Calculated properties

[r²SCAN+rVV10] amorphous Si0.43Y0.26Al0.24B0.07O1.715 (remark: a learned potential made the glass): vibrational entropy at 300 K = 1.88 k_B per atom, zero-point energy = 92.4 meV/atom
[r²SCAN+rVV10] amorphous Sn0.64Ga0.27Zn0.09O1.775 (remark: a learned potential made the glass): vibrational entropy at 300 K = 2.36 k_B per atom, zero-point energy = 68.8 meV/atom
[r²SCAN+rVV10] amorphous Sn0.56In0.2Si0.15Ga0.09O1.855 (remark: a learned potential made the glass): vibrational entropy at 300 K = 2.30 k_B per atom, zero-point energy = 73.1 meV/atom
[r2SCAN] amorphous Fe72B16Hf12 (remark: a learned potential made the glass): vibrational entropy at 300 K = 3.32 k_B per atom, zero-point energy = 44.0 meV/atom
[r²SCAN+rVV10] amorphous Zn52Ga38Si10 oxide (remark: a learned potential made the glass): vibrational entropy at 300 K = 2.49 k_B per atom, zero-point energy = 69.2 meV/atom
[r²SCAN+rVV10] amorphous silicon magnesium oxynitride (Mg/(Si+Mg) = 0.3, N/(N+O) = 0.31) (remark: a learned potential made the glass): vibrational entropy at 300 K = 1.61 k_B per atom, zero-point energy = 98.8 meV/atom
[r²SCAN+rVV10] amorphous Ga0.41Sn0.38Zn0.21O1.585 (remark: a learned potential made the glass): vibrational entropy at 300 K = 2.41 k_B per atom, zero-point energy = 68.0 meV/atom
[r²SCAN+rVV10] amorphous Si21In11Te68 (remark: a learned potential made the glass): vibrational entropy at 300 K = 5.33 k_B per atom, zero-point energy = 26.1 meV/atom
[r²SCAN+rVV10] amorphous Sn0.56Zn0.44O1.56 (remark: a learned potential made the glass): vibrational entropy at 300 K = 2.53 k_B per atom, zero-point energy = 64.8 meV/atom
[r²SCAN+rVV10] amorphous Si0.7Ti0.21Al0.09O1.955 (remark: a learned potential made the glass): vibrational entropy at 300 K = 1.80 k_B per atom, zero-point energy = 97.6 meV/atom
[r²SCAN+rVV10] amorphous B0.44Si0.39Ge0.17O1.78 (remark: a learned potential made the glass; the cells have voids): vibrational entropy at 300 K = 1.80 k_B per atom, zero-point energy = 111 meV/atom
[r²SCAN+rVV10] amorphous As0.5Te0.16Se0.34 (remark: a learned potential made the glass): vibrational entropy at 300 K = 5.11 k_B per atom, zero-point energy = 25.1 meV/atom